Computed values

hexagonal ordered Mo0.5W0.5C in P-6m2, hexagonal by PBEsol → volume of the conventional unit cell (4 atoms) 40.89 Å³
trigonal TiTaHfRu3 in P3m1, trigonal by SOGGA → unit-cell volume 91.47 Å³, number of atoms in the cell 6
L12 Ni3Fe in Pm-3m, cubic by revPBE → unit-cell volume (4 atoms) 45.29 Å³
tetragonal CaMg3Zn in I4mm, tetragonal by BEEF-vdW → unit cell volume (Z = 2) 255.9 Å³